formula; symmetry; functional; result
Ga3AlSb4; P3m1; PET-OMAD-S (machine-learned potential); "volume of the unit cell 229.3 Å³; number of formula units Z 1"
LaNiAsN; P4/nmm, #129; DFT (r2SCAN); "cell volume V 147.3 Å³; number of formula units Z 2"